Calculated properties

crystal & symmetry & case & theory & remark & result \\
\hline
cubic Cs$_2$B$_{12}$H$_{12}$ & Fm$\bar{3}$, cubic & electrons in the conduction band & r2SCAN with spin–orbit coupling & - & Seebeck coefficient at 900 K (doping 1e+18 per cm³) -562 μV/K; Seebeck coefficient at 900 K (doping 1e+19 per cm³) -364 μV/K; Seebeck coefficient at 900 K (doping 1e+20 per cm³) -178 μV/K \\
WSi$_2$(110)/ML α-In$_2$Se$_3$ (octahedral In down) contact & - & - & r2SCAN+rVV10 & the sheet didn't stay whole & unrelaxed work of separation 1.326 J/m²; spacing 2.468 Å; work function of the contact 4.289 eV \\